Simulation summary

Within r²SCAN+U+rVV10, V3OF11 (Pc) is found to have a shortest V–O bond length of 1.61 Å and a shortest V–F bond length of 1.73 Å. Within r²SCAN+rVV10, CrO3 (C2/c) is found to have a shortest Cr–O bond length of 1.55 Å. PuYbO4 (R-3m) was studied in r2SCAN meta-GGA, where its shortest Pu–O bond length equals 2.11 Å and its shortest Yb–O bond length equals 2.29 Å. PaMnCl6 (P-31m) was studied in r²SCAN+U+rVV10, where its shortest Mn–Cl bond length equals 2.56 Å and its shortest Pa–Cl bond length equals 2.65 Å. CoNi2 (C2/c) was studied in r2SCAN meta-GGA, where its first-neighbor distance r(Co–Co) equals 2.44 Å and its first-neighbor distance r(Ni–Ni) equals 2.45 Å. Within r2SCAN meta-GGA, suolunite (Ca2Si2O5(OH)2·H2O) (Fdd2) is found to have a shortest H–O bond length of 0.99 Å, a shortest Si–O bond length of 1.59 Å and a shortest Ca–O bond length of 2.29 Å. Within r²SCAN+rVV10, K2RuOsP2 (P-4m2) is found to have a shortest Os–P bond length of 2.32 Å, a shortest Ru–P bond length of 2.32 Å and a shortest K–P bond length of 3.31 Å. Within r²SCAN+rVV10, CdTl6Cl8 (Fm-3m) is found to have a shortest Cd–Cl bond length of 2.66 Å and a shortest Tl–Cl bond length of 3.15 Å. Within r2SCAN meta-GGA, Cu9Ni2La3 (Immm) is found to have a first-neighbor distance r(Cu–Cu) of 2.44 Å, a shortest Ni–Cu bond length of 2.50 Å, a shortest La–Cu bond length of 2.88 Å and a shortest La–Ni bond length of 2.93 Å. UPdCsS3 (Cmcm) was studied in r²SCAN+rVV10, where its shortest Pd–S bond length equals 2.40 Å, its shortest U–S bond length equals 2.67 Å and its shortest Cs–S bond length equals 3.49 Å. Within r2SCAN meta-GGA, ZnAu5Ag6 (C2/m) is found to have a first-neighbor distance r(Au–Au) of 2.79 Å, a shortest Au–Zn bond length of 2.81 Å, a first-neighbor distance r(Ag–Ag) of 2.84 Å and a shortest Ag–Au bond length of 2.87 Å. Within r²SCAN+rVV10, C24H34Cl4N2O4Ti (P-1) is found to have a shortest Ti–Cl bond length of 2.36 Å. ThRb2TeO6 (Fm-3m) was studied in r2SCAN meta-GGA, where its shortest Te–O bond length equals 1.95 Å, its shortest Th–O bond length equals 2.31 Å and its shortest Rb–O bond length equals 3.01 Å. Within r2SCAN meta-GGA, Fe5YB2 (Immm) is found to have a shortest Fe–B bond length of 2.17 Å and a shortest Y–B bond length of 2.73 Å. Mo3Y2O12 (P-421m) was studied in r2SCAN meta-GGA, where its shortest Mo–O bond length equals 1.75 Å and its shortest Y–O bond length equals 2.24 Å. Y3Rh2Ga9 (Immm) was studied in r2SCAN meta-GGA, where its first-neighbor distance r(Ga–Ga) equals 2.53 Å, its shortest Rh–Ga bond length equals 2.59 Å, its shortest Y–Rh bond length equals 3.00 Å and its shortest Y–Ga bond length equals 3.05 Å. SnRuY2C (P4/mmm) was studied in r2SCAN meta-GGA, where its shortest Ru–C bond length equals 1.99 Å, its shortest Y–C bond length equals 2.49 Å and its shortest Y–Sn bond length equals 3.19 Å. InPd2La2 (P4/mbm) was studied in r2SCAN meta-GGA, where its first-neighbor distance r(Pd–Pd) equals 2.86 Å, its shortest La–Pd bond length equals 2.95 Å and its shortest Pd–In bond length equals 3.13 Å. Within r2SCAN meta-GGA, Ga2Ni9Nb (P4/mmm) is found to have a shortest Ni–Ga bond length of 2.48 Å, a first-neighbor distance r(Ni–Ni) of 2.49 Å and a shortest Nb–Ni bond length of 2.54 Å. Within r²SCAN+rVV10, InBiBa2Se5 (Cmc21) is found to have a shortest In–Se bond length of 2.55 Å, a shortest Bi–Se bond length of 2.73 Å and a shortest Ba–Se bond length of 3.26 Å. Mg2SrBa (Fm-3m) was studied in r2SCAN meta-GGA, where its shortest Ba–Mg bond length equals 3.71 Å and its shortest Sr–Mg bond length equals 3.71 Å. Within r2SCAN meta-GGA, Al8Au4CaSi (I4/mmm) is found to have a shortest Au–Si bond length of 2.46 Å, a shortest Al–Si bond length of 2.58 Å, a shortest Au–Al bond length of 2.59 Å and a shortest Ca–Au bond length of 3.24 Å. Within r2SCAN meta-GGA, Na3SeO4F (P-43m) is found to have a shortest Se–O bond length of 1.65 Å, a shortest Na–O bond length of 2.39 Å and a shortest Na–F bond length of 2.50 Å. Ga3AuTi2 (Imm2) was studied in r2SCAN meta-GGA, where its first-neighbor distance r(Ga–Ga) equals 2.48 Å, its shortest Au–Ga bond length equals 2.50 Å and its shortest Ti–Ga bond length equals 2.86 Å.